Computed values

YHI2 (P63/mmc) by r2SCAN+D3(BJ) -> unit cell volume (8 atoms) 213.0 Å³, volume per atom 26.62 Å³
ordered Cd0.6Mg0.4S0.8Se0.2 (No. 44) by DFT (PBEsol) -> unit cell volume (20 atoms) 389.1 Å³, volume per atom 19.45 Å³
L12 TiAl3 (Pm-3m) by DFT (PBEsol) -> unit cell volume (4 atoms) 61.72 Å³
CsFe4S4I (No. 65) by DFT (r2SCAN) -> unit cell volume 517.2 Å³, number of atoms in the cell 20
ZrGeO4 (No. 119) by DFT (r2SCAN) -> unit cell volume (Z = 2) 148.8 Å³
SiS2 (No. 26) by r2SCAN+rVV10 -> unit cell volume (Z = 2) 129.2 Å³
ScHf5N6 (No. 12) by DFT (r2SCAN) -> unit cell volume (Z = 2) 276.7 Å³
Fe4Co5 (No. 139) by DFT (r2SCAN) -> unit cell volume (Z = 2) 204.5 Å³
NiSi (Pmmn) by DFT (PBE) -> unit cell volume (Z = 2) 46.83 Å³
Ba2MgS3 (No. 164) by SevenNet-0 (machine-learned potential) -> unit cell volume (6 atoms) 166.2 Å³
Sr2Zn4AlSn3 (No. 115) by DFT (PBEsol) -> unit cell volume (Z = 1) 225.5 Å³
Mn4S3Te (Cm) by DFT (r2SCAN) (remark: not the ground state) -> unit cell volume 394.7 Å³, number of atoms in the cell 16
Na3VOS3 (No. 160) by r2SCAN+rVV10 -> unit cell volume (hexagonal axes) 469.2 Å³, number of atoms in the cell 24
K2CdF2Br2 (No. 123) by DFT (LDA) -> unit cell volume (7 atoms) 169.7 Å³
Au2In3 (P-3m1) by DFT (LDA) -> unit cell volume 109.8 Å³, number of formula units Z 1
KAgUSe3 (No. 63) by r2SCAN+rVV10 -> unit cell volume (24 atoms) 652.6 Å³
HfPd5 (No. 65) by DFT (r2SCAN) -> unit cell volume 186.7 Å³, number of formula units Z 2
IrCuAl2 (No. 123) by DFT (r2SCAN) -> unit cell volume (4 atoms) 52.68 Å³, volume per atom 13.17 Å³
MnPd6Pt2 (No. 12) by DFT (r2SCAN) -> unit cell volume 268.9 Å³, number of atoms in the cell 18, volume per atom 14.94 Å³
Mg3Zn4Al2 (No. 12) by DFT (r2SCAN) -> unit cell volume (18 atoms) 311.6 Å³
ZrTiO4 (P21212) by PET-OMat-S (machine-learned potential) -> unit cell volume 139.5 Å³, number of atoms in the cell 12, volume per atom 11.62 Å³
MgZn4InAlO8 (No. 14) by DFT (r2SCAN) -> unit cell volume 690.6 Å³, number of formula units Z 4
NaGaW2O8 (No. 164) by DFT (LDA) -> unit cell volume (12 atoms) 166.0 Å³
Ti6C (No. 162) by DFT (r2SCAN) -> unit cell volume 110.7 Å³, number of atoms in the cell 7